crystal & symmetry & case & method & theoretical absorber band gap in the cell [eV] & experiment \\
\hline
In12AlP13 & R3 & light: sun, lifetime: 1, gap: HSE06, bands: semilocal & HSE06, with r2SCAN's spin-orbit correction & 1.54 & - \\
BeTe & F-43m, no. 216 & light: sun, lifetime: 1, gap: HSE06, bands: semilocal & HSE06, with r2SCAN's spin-orbit correction & 2.24 & band gap 2.8 eV \\